## C6Cr2Mn21 (No. 1)
DFT-r2SCAN results
stiffness coefficient c24: -3.1 GPa
stiffness coefficient c25: 3.8 GPa
stiffness coefficient c26: -4.4 GPa
stiffness coefficient c34: 0.2 GPa
stiffness coefficient c35: 2.3 GPa
stiffness coefficient c36: -1.1 GPa

## Br6TcTl2 (No. 225)
r²SCAN+rVV10 results
net magnetic moment μ: 0.00 μ_B/atom